GW (G0W0@r2SCAN) gives trigonal Sn2HfS6 (space group No. 162) a calculated energy band gap of 1.7 eV.